First-principles data

Crystal & Symmetry & Case & Theory & Remark & Activation barrier Ea for dissociative adsorption of H2O(g) calculated with the r2SCAN functional [eV] & Energy barrier for H2O dissociation from the molecularly adsorbed state (r²SCAN) [eV] & ETS(H2O dissociation, r²SCAN) [eV] & r2SCAN dissociative adsorption energy of H2O (adjacent fragments) [eV] \\
\hline
Sn2Hf2C & P-3m1, #164 & (0001) slab & r2SCAN meta-GGA & on (0001), next to Sn & 0.69 & 0.79 & 0.685 & 0.07 \\